Computed values

Q: What does r2SCAN+rVV10 give for C15H12BrNO (space group P2_1, monoclinic)?
A: The electrons per atom (filled shells, N 2p) is 4.1, the band centre from the valence band top (filled shells, N 2p) is -5.66 eV, the electrons per atom (filled shells, Br 4p) is 5.0 and the band centre from the valence band top (filled shells, Br 4p) is -3.16 eV.

Task: estimate the MACE-MPA-0 (machine-learned potential) result for Ti2NiAl8 (space group P4/mmm, tetragonal).
Answer: formation energy -0.42 eV/atom

Task: estimate the r2SCAN+rVV10 result for pyrochlore-type Sc2Si2O7.
Answer: magnetic moment 0.00 μB/atom

Task: estimate the DFT-HSE06 result for Cs2LiCaCl5 (space group Cmc2_1, orthorhombic).
Answer: calculated least direct gap 6.45 eV and calculated band gap with spin-orbit coupling 6.43 eV

Q: What does DFT-PBEsol give for Rh2ZnGe (space group Fm-3m, cubic)?
A: The density of states within about 0.2 eV of the Fermi level is 0.481 states/eV per atom, the mean Fermi velocity is 4.114 10⁵ m/s, the Drude plasma energy (mean over directions) is 5.163 eV and the resistivity times mean free path, ρλ (mean over directions) is 13.39 10⁻¹⁶ Ω m².

Task: estimate the r2SCAN shifted to the HSE06 gap result for Tm10S19 (space group P4_2/n, tetragonal).
Answer: refractive index at long wavelengths 2.89, electronic permittivity 8.35, refractive index at 589 nm 3.28, birefringence at long wavelengths 0.357, birefringence at 589 nm 0.659 and onset of direct absorption at 1 per μm 2.33 eV

Q: What does r2SCAN+rVV10 give for CsTlSiTeSe2 (space group C2/m, monoclinic)?
A: The calculated band gap is 1.50 eV.

Q: What does DFT-r2SCAN give for Ta4Ga2C (space group Pbam, orthorhombic) (remark: metallic, and in good metals electrons carry most of the heat)?
A: The electronic thermal conductivity by Wiedemann Franz at 300 K is 16 W/(m K), the bulk over shear modulus is 1.68, the longitudinal sound speed is 5.22 km/s, the transverse sound speed is 3.00 km/s, the mean sound speed is 3.34 km/s, the Debye temperature is 397 K and the minimum lattice thermal conductivity is 1.0 W/(m K).

Q: What does DFT-r2SCAN give for AgCrIO6 (space group P-31c, trigonal)?
A: The field gradient Vzz (Ag) is -4.27 ×10²¹ V/m², the field gradient's asymmetry (Ag) is 0.58, the field gradient Vzz (Cr) is -2.74 ×10²¹ V/m², the field gradient's asymmetry (Cr) is 0.35, the quadrupole coupling size (Cr) is 9.95 MHz and the highest NQR line (Cr) is 5.07 MHz.

Task: estimate the r2SCAN+rVV10 result for a TeSe(012) slab (space group P1, triclinic) (terminated by half a plane of Te, with Te beneath and, on the other side, terminated by half a plane of Te, with Se beneath).
Answer: mean surface energy 0.29 J/m² and mean tensile surface stress averaged over directions 0.2 N/m

Task: estimate the DFT-r2SCAN result for SrAgIn (space group Imm2, orthorhombic).
Answer: resistivity times mean free path along worst axis 36.6 ×10⁻¹⁶ Ω m²

Task: estimate the r2SCAN+rVV10 result for C24H28N2O4 (space group C2/c) (remark: doubtful).
Answer: hole mass (harmonic mean over directions) 4.081 m_e

Q: What does DFT-r2SCAN give for Zr2AlSi2 (space group Immm, orthorhombic)?
A: The reflectance (450 nm) is 50 %, the reflectance (550 nm) is 51 %, the reflectance (633 nm) is 54 % and the reflectance (650 nm) is 54 %.

Q: What does HSE06 + SOC give for conduction electrons in Mg2Al2Te2Se3 (space group P-3m1, trigonal)?
A: The Seebeck coefficient at 300 K (doping 1e+18 per cm³) is -494 μV/K, the Seebeck coefficient at 300 K (doping 1e+19 per cm³) is -300 μV/K, the Seebeck coefficient at 300 K (doping 1e+20 per cm³) is -138 μV/K and the Seebeck coefficient at 300 K (doping 1e+21 per cm³) is -36 μV/K.

Q: What does r2SCAN+rVV10 give for KTlAg2Cl6 (space group R3)?
A: The electron effective mass is 0.74 m_e.

Q: What does DFT-HSE06 give for copper substituting for zinc (Cu_Zn) in 10H-ZnS (Wyckoff site 2b, x = 1/3, y = 2/3, z = 0.4)?
A: The transition level above valence band (0/-1) is 1.09 eV and the transition level below conduction band (0/-1) is 2.30 eV.
As measured, ZnS (phase not stated) has a defect level above the valence band of 1.3 eV (for Cu, acceptor, approximate).